Simulation summary

formula & space group & case & functional & remark & result \\
\hline
BaSi2B2O8 & Pnma & valence-band holes & r²SCAN + SOC & The holes are so heavy that they may hop rather than move in bands, which the calculation assumes & Seebeck coefficient S at T = 900 K and doping concentration 1e+18 cm⁻³ 821 μV K⁻¹; Seebeck coefficient S at T = 900 K and doping concentration 1e+19 cm⁻³ 622 μV K⁻¹; Seebeck coefficient S at T = 900 K and doping concentration 1e+20 cm⁻³ 424 μV K⁻¹; Seebeck coefficient S at T = 900 K and doping concentration 1e+21 cm⁻³ 223 μV K⁻¹ \\
Hf3O3N2 & Cm & electron transport & HSE06 + SOC & - & Seebeck coefficient S at T = 900 K and doping concentration 1e+18 cm⁻³ -697 μV K⁻¹; Seebeck coefficient S at T = 900 K and doping concentration 1e+19 cm⁻³ -498 μV K⁻¹; Seebeck coefficient S at T = 900 K and doping concentration 1e+20 cm⁻³ -300 μV K⁻¹; Seebeck coefficient S at T = 900 K and doping concentration 1e+21 cm⁻³ -113 μV K⁻¹ \\
Y3GaO6 & Cmc21 & valence-band holes & HSE06 + SOC & - & Seebeck coefficient S at T = 900 K and doping concentration 1e+18 cm⁻³ 767 μV K⁻¹; Seebeck coefficient S at T = 900 K and doping concentration 1e+19 cm⁻³ 569 μV K⁻¹; Seebeck coefficient S at T = 900 K and doping concentration 1e+20 cm⁻³ 371 μV K⁻¹; Seebeck coefficient S at T = 900 K and doping concentration 1e+21 cm⁻³ 178 μV K⁻¹ \\
delafossite AgScO2 & R-3m & electron transport & HSE06 + SOC & - & Seebeck coefficient S at T = 900 K and doping concentration 1e+18 cm⁻³ -621 μV K⁻¹; Seebeck coefficient S at T = 900 K and doping concentration 1e+19 cm⁻³ -423 μV K⁻¹; Seebeck coefficient S at T = 900 K and doping concentration 1e+20 cm⁻³ -236 μV K⁻¹; Seebeck coefficient S at T = 900 K and doping concentration 1e+21 cm⁻³ -122 μV K⁻¹ \\
Ba2ZnN2 & I4/mmm & electron transport & HSE06 + SOC & - & Seebeck coefficient S at T = 900 K and doping concentration 1e+18 cm⁻³ -647 μV K⁻¹; Seebeck coefficient S at T = 900 K and doping concentration 1e+19 cm⁻³ -458 μV K⁻¹; Seebeck coefficient S at T = 900 K and doping concentration 1e+20 cm⁻³ -264 μV K⁻¹; Seebeck coefficient S at T = 900 K and doping concentration 1e+21 cm⁻³ -96 μV K⁻¹ \\
silica & Ibam & valence-band holes & r²SCAN + SOC & - & Seebeck coefficient S at T = 900 K and doping concentration 1e+18 cm⁻³ 859 μV K⁻¹; Seebeck coefficient S at T = 900 K and doping concentration 1e+19 cm⁻³ 661 μV K⁻¹; Seebeck coefficient S at T = 900 K and doping concentration 1e+20 cm⁻³ 462 μV K⁻¹; Seebeck coefficient S at T = 900 K and doping concentration 1e+21 cm⁻³ 263 μV K⁻¹ \\
BaMg(SO4)2 & R-3 & electron transport & r²SCAN + SOC & - & Seebeck coefficient S at T = 900 K and doping concentration 1e+18 cm⁻³ -577 μV K⁻¹; Seebeck coefficient S at T = 900 K and doping concentration 1e+19 cm⁻³ -381 μV K⁻¹; Seebeck coefficient S at T = 900 K and doping concentration 1e+20 cm⁻³ -205 μV K⁻¹; Seebeck coefficient S at T = 900 K and doping concentration 1e+21 cm⁻³ -109 μV K⁻¹ \\
rock-salt germanium selenide & - & valence-band holes & HSE06 + SOC & - & Seebeck coefficient S at T = 900 K and doping concentration 1e+18 cm⁻³ 73 μV K⁻¹; Seebeck coefficient S at T = 900 K and doping concentration 1e+19 cm⁻³ 151 μV K⁻¹; Seebeck coefficient S at T = 900 K and doping concentration 1e+20 cm⁻³ 145 μV K⁻¹ \\
cubic BAs & F-43m & electrons & r²SCAN + SOC & - & Seebeck coefficient S at T = 900 K and doping concentration 1e+18 cm⁻³ -663 μV K⁻¹; Seebeck coefficient S at T = 900 K and doping concentration 1e+19 cm⁻³ -466 μV K⁻¹; Seebeck coefficient S at T = 900 K and doping concentration 1e+20 cm⁻³ -272 μV K⁻¹; Seebeck coefficient S at T = 900 K and doping concentration 1e+21 cm⁻³ -114 μV K⁻¹ \\
wurtz-kesterite copper zinc silicon sulfide & - & valence-band holes & r²SCAN + SOC & - & Seebeck coefficient S at T = 900 K and doping concentration 1e+18 cm⁻³ 779 μV K⁻¹; Seebeck coefficient S at T = 900 K and doping concentration 1e+19 cm⁻³ 581 μV K⁻¹; Seebeck coefficient S at T = 900 K and doping concentration 1e+20 cm⁻³ 384 μV K⁻¹; Seebeck coefficient S at T = 900 K and doping concentration 1e+21 cm⁻³ 196 μV K⁻¹ \\
PX-phase lead titanate & - & electron transport & HSE06 + SOC & - & Seebeck coefficient S at T = 900 K and doping concentration 1e+18 cm⁻³ -667 μV K⁻¹; Seebeck coefficient S at T = 900 K and doping concentration 1e+19 cm⁻³ -469 μV K⁻¹; Seebeck coefficient S at T = 900 K and doping concentration 1e+20 cm⁻³ -273 μV K⁻¹; Seebeck coefficient S at T = 900 K and doping concentration 1e+21 cm⁻³ -99 μV K⁻¹ \\
RhNb3(PO4)6 & R3 & electrons & r²SCAN + SOC & The electrons are so heavy that they may hop rather than move in bands, which the calculation assumes & Seebeck coefficient S at T = 900 K and doping concentration 1e+18 cm⁻³ -797 μV K⁻¹; Seebeck coefficient S at T = 900 K and doping concentration 1e+19 cm⁻³ -599 μV K⁻¹; Seebeck coefficient S at T = 900 K and doping concentration 1e+20 cm⁻³ -400 μV K⁻¹; Seebeck coefficient S at T = 900 K and doping concentration 1e+21 cm⁻³ -200 μV K⁻¹ \\
Bi3Te2S & P-3m1 & electron transport & r²SCAN + SOC & The undoped crystal's own electrons and holes change the coefficient by 10 μV/K or more up to 10²⁰ per cm³ at 300 K, up to 10²⁰ at 600 K and up to 10²¹ at 900 K, and the second set's often at heavier doping and lower temperature too. Those values, of which some even have their sign reversed, hang on the gap, and on giving electrons and holes the same relaxation time. r2SCAN usually makes a gap too narrow. HSE06 gives these bands a gap of 0.04 eV & Seebeck coefficient S at T = 900 K and doping concentration 1e+20 cm⁻³ -28 μV K⁻¹; Seebeck coefficient S at T = 900 K and doping concentration 1e+21 cm⁻³ -78 μV K⁻¹ \\
ordered Mg0.5Hg0.5S & Cm & valence-band holes & r²SCAN + SOC & - & Seebeck coefficient S at T = 900 K and doping concentration 1e+18 cm⁻³ 734 μV K⁻¹; Seebeck coefficient S at T = 900 K and doping concentration 1e+19 cm⁻³ 536 μV K⁻¹; Seebeck coefficient S at T = 900 K and doping concentration 1e+20 cm⁻³ 341 μV K⁻¹; Seebeck coefficient S at T = 900 K and doping concentration 1e+21 cm⁻³ 169 μV K⁻¹ \\
SrAl2Sb2 & R-3m & valence-band holes & HSE06 + SOC & - & Seebeck coefficient S at T = 900 K and doping concentration 1e+19 cm⁻³ 118 μV K⁻¹; Seebeck coefficient S at T = 900 K and doping concentration 1e+20 cm⁻³ 103 μV K⁻¹ \\
hafnium pyrovanadate & Pa-3 & electron transport & HSE06 + SOC & - & Seebeck coefficient S at T = 900 K and doping concentration 1e+18 cm⁻³ -722 μV K⁻¹; Seebeck coefficient S at T = 900 K and doping concentration 1e+19 cm⁻³ -523 μV K⁻¹; Seebeck coefficient S at T = 900 K and doping concentration 1e+20 cm⁻³ -327 μV K⁻¹; Seebeck coefficient S at T = 900 K and doping concentration 1e+21 cm⁻³ -142 μV K⁻¹ \\
CsGaS2-mC16 & - & electron transport & r²SCAN + SOC & - & Seebeck coefficient S at T = 900 K and doping concentration 1e+18 cm⁻³ -740 μV K⁻¹; Seebeck coefficient S at T = 900 K and doping concentration 1e+19 cm⁻³ -541 μV K⁻¹; Seebeck coefficient S at T = 900 K and doping concentration 1e+20 cm⁻³ -344 μV K⁻¹; Seebeck coefficient S at T = 900 K and doping concentration 1e+21 cm⁻³ -151 μV K⁻¹ \\
lanthanum hafnate & Cmc21 & valence-band holes & HSE06 + SOC & The holes are so heavy that they may hop rather than move in bands, which the calculation assumes & Seebeck coefficient S at T = 900 K and doping concentration 1e+18 cm⁻³ 839 μV K⁻¹; Seebeck coefficient S at T = 900 K and doping concentration 1e+19 cm⁻³ 641 μV K⁻¹; Seebeck coefficient S at T = 900 K and doping concentration 1e+20 cm⁻³ 443 μV K⁻¹; Seebeck coefficient S at T = 900 K and doping concentration 1e+21 cm⁻³ 246 μV K⁻¹ \\
ordered CuIn0.5Ga0.5Te2 & I-4 & valence-band holes & HSE06 + SOC & - & Seebeck coefficient S at T = 900 K and doping concentration 1e+18 cm⁻³ 586 μV K⁻¹; Seebeck coefficient S at T = 900 K and doping concentration 1e+19 cm⁻³ 396 μV K⁻¹; Seebeck coefficient S at T = 900 K and doping concentration 1e+20 cm⁻³ 211 μV K⁻¹; Seebeck coefficient S at T = 900 K and doping concentration 1e+21 cm⁻³ 84 μV K⁻¹ \\
LiCaSb & Pnma & valence-band holes & HSE06 + SOC & - & Seebeck coefficient S at T = 900 K and doping concentration 1e+18 cm⁻³ 510 μV K⁻¹; Seebeck coefficient S at T = 900 K and doping concentration 1e+19 cm⁻³ 325 μV K⁻¹; Seebeck coefficient S at T = 900 K and doping concentration 1e+20 cm⁻³ 161 μV K⁻¹ \\
Ba3MgGe2 & Ibam & valence-band holes & r²SCAN + SOC & The undoped crystal's own electrons and holes change the coefficient by 10 μV/K or more up to 10¹⁹ per cm³ at 600 K and up to 10²⁰ at 900 K, and the second set's often at heavier doping and lower temperature too. Those values, of which some even have their sign reversed, hang on the gap, and on giving electrons and holes the same relaxation time. r2SCAN usually makes a gap too narrow. HSE06 gives these bands a gap of 0.46 eV & Seebeck coefficient S at T = 900 K and doping concentration 1e+18 cm⁻³ -89 μV K⁻¹; Seebeck coefficient S at T = 900 K and doping concentration 1e+19 cm⁻³ -41 μV K⁻¹; Seebeck coefficient S at T = 900 K and doping concentration 1e+20 cm⁻³ 238 μV K⁻¹; Seebeck coefficient S at T = 900 K and doping concentration 1e+21 cm⁻³ 142 μV K⁻¹ \\
HgCd2S3 & Cc & valence-band holes & r²SCAN + SOC & The undoped crystal's own electrons and holes change the coefficient by 10 μV/K or more up to 10¹⁸ per cm³ at 900 K, and the second set's often at heavier doping and lower temperature too. Those values hang on the gap, and on giving electrons and holes the same relaxation time. r2SCAN usually makes a gap too narrow. HSE06 gives these bands a gap of 1.51 eV & Seebeck coefficient S at T = 900 K and doping concentration 1e+18 cm⁻³ 618 μV K⁻¹; Seebeck coefficient S at T = 900 K and doping concentration 1e+19 cm⁻³ 530 μV K⁻¹; Seebeck coefficient S at T = 900 K and doping concentration 1e+20 cm⁻³ 334 μV K⁻¹; Seebeck coefficient S at T = 900 K and doping concentration 1e+21 cm⁻³ 149 μV K⁻¹ \\
ZnAu2O4 & I41/a & electrons & HSE06 + SOC & - & Seebeck coefficient S at T = 900 K and doping concentration 1e+18 cm⁻³ -828 μV K⁻¹; Seebeck coefficient S at T = 900 K and doping concentration 1e+19 cm⁻³ -629 μV K⁻¹; Seebeck coefficient S at T = 900 K and doping concentration 1e+20 cm⁻³ -431 μV K⁻¹; Seebeck coefficient S at T = 900 K and doping concentration 1e+21 cm⁻³ -232 μV K⁻¹ \\
ordered Mg0.5Cd0.5Se & Cm & electron transport & r²SCAN + SOC & - & Seebeck coefficient S at T = 900 K and doping concentration 1e+18 cm⁻³ -415 μV K⁻¹; Seebeck coefficient S at T = 900 K and doping concentration 1e+19 cm⁻³ -225 μV K⁻¹; Seebeck coefficient S at T = 900 K and doping concentration 1e+20 cm⁻³ -80 μV K⁻¹ \\
ordered Hf0.5Ti0.5O2 & P1 & electron transport & r²SCAN + SOC & The electrons are so heavy that they may hop rather than move in bands, which the calculation assumes & Seebeck coefficient S at T = 900 K and doping concentration 1e+18 cm⁻³ -804 μV K⁻¹; Seebeck coefficient S at T = 900 K and doping concentration 1e+19 cm⁻³ -606 μV K⁻¹; Seebeck coefficient S at T = 900 K and doping concentration 1e+20 cm⁻³ -407 μV K⁻¹; Seebeck coefficient S at T = 900 K and doping concentration 1e+21 cm⁻³ -209 μV K⁻¹ \\
AlZrSbO6 & P42nm & electron transport & r²SCAN + SOC & - & Seebeck coefficient S at T = 900 K and doping concentration 1e+18 cm⁻³ -664 μV K⁻¹; Seebeck coefficient S at T = 900 K and doping concentration 1e+19 cm⁻³ -466 μV K⁻¹; Seebeck coefficient S at T = 900 K and doping concentration 1e+20 cm⁻³ -274 μV K⁻¹; Seebeck coefficient S at T = 900 K and doping concentration 1e+21 cm⁻³ -119 μV K⁻¹ \\
Ca(OH)2 & P-3m1 & holes & r²SCAN + SOC & - & Seebeck coefficient S at T = 900 K and doping concentration 1e+18 cm⁻³ 855 μV K⁻¹; Seebeck coefficient S at T = 900 K and doping concentration 1e+19 cm⁻³ 657 μV K⁻¹; Seebeck coefficient S at T = 900 K and doping concentration 1e+20 cm⁻³ 459 μV K⁻¹; Seebeck coefficient S at T = 900 K and doping concentration 1e+21 cm⁻³ 266 μV K⁻¹ \\
beta-metaboric acid & - & valence-band holes & HSE06 + SOC & The holes are so heavy that they may hop rather than move in bands, which the calculation assumes & Seebeck coefficient S at T = 900 K and doping concentration 1e+18 cm⁻³ 889 μV K⁻¹; Seebeck coefficient S at T = 900 K and doping concentration 1e+19 cm⁻³ 691 μV K⁻¹; Seebeck coefficient S at T = 900 K and doping concentration 1e+20 cm⁻³ 492 μV K⁻¹; Seebeck coefficient S at T = 900 K and doping concentration 1e+21 cm⁻³ 295 μV K⁻¹ \\
CaBiCuS3 & P21/m & valence-band holes & r²SCAN + SOC & The undoped crystal's own electrons and holes change the coefficient by 10 μV/K or more up to 10¹⁹ per cm³ at 600 K and up to 10²⁰ at 900 K, and the second set's often at heavier doping and lower temperature too. Those values, of which some even have their sign reversed, hang on the gap, and on giving electrons and holes the same relaxation time. r2SCAN usually makes a gap too narrow. HSE06 gives these bands a gap of 1.22 eV & Seebeck coefficient S at T = 900 K and doping concentration 1e+18 cm⁻³ -60 μV K⁻¹; Seebeck coefficient S at T = 900 K and doping concentration 1e+19 cm⁻³ 103 μV K⁻¹; Seebeck coefficient S at T = 900 K and doping concentration 1e+20 cm⁻³ 285 μV K⁻¹; Seebeck coefficient S at T = 900 K and doping concentration 1e+21 cm⁻³ 96 μV K⁻¹ \\
Hf2Pd2InBi & I-42d & holes & HSE06 + SOC & - & Seebeck coefficient S at T = 900 K and doping concentration 1e+18 cm⁻³ -42 μV K⁻¹; Seebeck coefficient S at T = 900 K and doping concentration 1e+19 cm⁻³ 107 μV K⁻¹; Seebeck coefficient S at T = 900 K and doping concentration 1e+20 cm⁻³ 291 μV K⁻¹; Seebeck coefficient S at T = 900 K and doping concentration 1e+21 cm⁻³ 124 μV K⁻¹ \\
cubic perovskite AgZnF3 & - & electron transport & r²SCAN + SOC & - & Seebeck coefficient S at T = 900 K and doping concentration 1e+18 cm⁻³ -531 μV K⁻¹; Seebeck coefficient S at T = 900 K and doping concentration 1e+19 cm⁻³ -335 μV K⁻¹; Seebeck coefficient S at T = 900 K and doping concentration 1e+20 cm⁻³ -153 μV K⁻¹ \\
Ag2HgSnTe3S & Cm & electron transport & HSE06 + SOC & - & Seebeck coefficient S at T = 900 K and doping concentration 1e+18 cm⁻³ -244 μV K⁻¹; Seebeck coefficient S at T = 900 K and doping concentration 1e+19 cm⁻³ -238 μV K⁻¹; Seebeck coefficient S at T = 900 K and doping concentration 1e+20 cm⁻³ -134 μV K⁻¹ \\